DFT results

| compound | symmetry | case | functional | result | observed |
|---|---|---|---|---|---|
| trigonal CsPdO6Br | P312 | +2.25% biaxial strain in the (11-20) plane | PET-OMat-S (machine-learned potential) | mean atomic volume 17.6 Å³/atom | - |
| monoclinic silver sulfite (0 1 0) surface | P21/c | Ag-terminated, with Ag and O beneath | r2SCAN meta-GGA | depth of empty surface states below the conduction band minimum 0.16 eV; average surface stress (fxx + fyy)/2 (positive in tension) -0.8 N/m | - |
| Sr6SeS5 | C2/m | Li on Sr's site, site 8j at 0.25 0.33 0.75 | r2SCAN+rVV10 with HSE06 band edges | acceptor ionization energy (0/-) 0.68 eV; trap depth Ec − Et (0/-) 2.67 eV | - |
| BaSi2 | P4332 | +2.4% biaxial strain in the (001) plane, other dimensions held | SOGGA | E(ε) − E(0) 10.97 meV atom⁻¹; average in-plane stress (tensile positive) 2.930 GPa | - |
| orthorhombic Ba3Zn4Ga4 | Immm | - | r2SCAN meta-GGA | 400–700 nm absorption cross section per volume of a sphere in water in the small-particle limit 21 μm²/μm³; 700–1350 nm absorption cross section per volume of a sphere in water in the small-particle limit 6.9 μm²/μm³ | - |
| ZnO2 | Pa-3 | at 600 K | r2SCAN meta-GGA | third-order force as a percentage of the second-order force for classical thermal displacements 26; 4ph percentage of the scattering rate of heat-carrying modes 11; percentage of κ_lat carried by phonon coherences 10 | - |
| rhombohedral Cd2HgZnTe4 | R3m | bismuth-on-tellurium substitution (BiTe) (next to 1 Cd and 3 Hg), 1 in 16 | r2SCAN meta-GGA | a-axis lattice constant 4.541 Å; lattice parameter c 45.25 Å; avg. dopant–NN distance (4 neighbors) 2.830 Å; per-atom volume change ΔV/V0 0.200 % | - |
| tetragonal NiPd2Fe | P4/mmm | -1% biaxial strain in the (001) plane | optB88-vdW+SOC | total magnetic moment per atom 1.11 μB/atom | - |
| trigonal Ag2PdF6 | P-31m | - | r2SCAN meta-GGA | stiffness coefficient c11 89.2 GPa; stiffness coefficient c12 66.0 GPa; stiffness coefficient c13 72.2 GPa; stiffness coefficient c33 90.9 GPa; stiffness coefficient c44 21.1 GPa; stiffness coefficient c15 11.3 GPa | - |
| monoclinic copper antimony disulfide (1 1 0) surface | C2/c | 14.7 Å film | r2SCAN meta-GGA | surface electron affinity 4.38 eV | CuSbS2 (phase not stated): surface electron affinity 3.43 eV (measured ionisation energy minus 300 K indirect gap, XPS and optical absorption) |
| tetragonal HfTi5Fe4 | P4/mmm | - | r2SCAN meta-GGA | plasma frequency 3.11 eV; vF,rms 3.03 ×10⁵ m/s; resistivity–mean free path product (ρλ) 17.6 ×10⁻¹⁶ Ω m²; lowest plasma frequency ωp 2.00 eV; max. plasma freq. 3.54 eV; ρ0λ along the best axis 13.6 ×10⁻¹⁶ Ω m² | - |
| monoclinic FeCr2Se4 | C2/m | - | r2SCAN meta-GGA | E(VB) − E(VB−1) in the spin channel of the valence-band maximum 0.03 eV | - |